[BEEF-vdW] AlInZn2 in P4/mmm, no. 123, with the lattice vectors of InAlSn2: DOS near EF (about ±0.2 eV) = 0.480 states/eV per atom, avg. Fermi velocity vF = 9.588 10⁵ m/s
[WC] Rh2YZn3 in P6/mmm, no. 191: DOS near EF (about ±0.2 eV) = 0.582 states/eV per atom